Calculated properties

- orthorhombic ZrAgAu₂ (space group Pmmn): r2SCAN elastic constant (C11) 234 GPa, elastic constant (C12) 106 GPa, elastic constant (C13) 96.8 GPa, elastic constant (C22) 174 GPa, elastic constant (C23) 135 GPa, elastic constant (C33) 236 GPa